{"formula": "MoPd5", "sg": "P-62m", "xc": "r2SCAN meta-GGA", "conventional cell volume [Å³]": 89.04, "number of formula units Z": 1}
{"formula": "BaAuGe₃", "sg": "I4mm, #107", "xc": "r2SCAN meta-GGA", "conventional cell volume (10 atoms) [Å³]": 227.2, "volume per atom [Å³]": 22.72}
{"formula": "Ti₄B₂PSe", "sg": "P6̄m2, #187", "xc": "r2SCAN meta-GGA", "conventional cell volume [Å³]": 111.3, "number of formula units Z": 1}
{"formula": "SrPbMn₂Cl₈", "sg": "I4̄m2, #119", "xc": "r2SCAN+U+rVV10", "conventional cell volume [Å³]": 711.4, "number of formula units Z": 2}
{"formula": "YSbO₄", "sg": "P2₁/c, #14", "xc": "r2SCAN meta-GGA", "conventional cell volume (Z = 4) [Å³]": 305.5}
{"formula": "Zr₈AuAl₂Pb₄N₄", "sg": "Pm, #6", "xc": "DFT (PBEsol)", "conventional cell volume [Å³]": 356.2, "number of formula units Z": 1, "volume per atom [Å³]": 18.75}
{"formula": "Ca₂Rh", "sg": "I4/mmm, #139", "xc": "SevenNet-0 (machine-learned potential)", "remark": "doubtful: it relaxed to a cell whose proportions differ from the given one's by over 8%", "conventional cell volume (Z = 2) [Å³]": 154.1}
{"formula": "Ti3C2Al", "sg": "P63/mmc", "xc": "PET-OMat-S (machine-learned potential)", "conventional cell volume [Å³]": 153.3, "number of formula units Z": 2, "volume per atom [Å³]": 12.77}